Simulation summary

Compound, Symmetry, Functional, Remark, ΔHf [eV atom⁻¹]
Na2InBiBr6, R3, optB86b-vdW, doubtful: it includes the strain energy of another functional's geometry, -1.30
SnLiBa, #194, MS-PBEl, doubtful: it includes the strain energy of another functional's geometry, -0.46
Ta6PtIn, Pm-3, DFT-r2SCAN, -, -0.17
Rh4CaSb12, #204, DFT-r2SCAN, -, -0.48
SnRh6Y12, #204, DFT-r2SCAN, -, -0.68
MgCdAs4, P2221, DFT-r2SCAN, -, -0.28
AlTa2B, #194, SCAN, -, -0.46
Cr2SrTl2O8, #166, DFT-r2SCAN, -, -2.01
AlNi6Hf, #187, rev-vdW-DF2, -, -0.45
FeTa7, #139, RPA@r2SCAN, -, 0.01
Tc2CoRbO8, #147, r2SCAN+U, -, -1.68
Zn3Rh3Mn, #166, DFT-r2SCAN, -, -0.39
InAg2SrS4, #121, DFT-r2SCAN, -, -0.91
MoSi2-type Al2Os, -, r2SCAN+rVV10, -, -0.61
AlIrMnTa, #216, DFT-r2SCAN, -, -0.62
SnAg2Se2, #166, DFT-r2SCAN, -, -0.18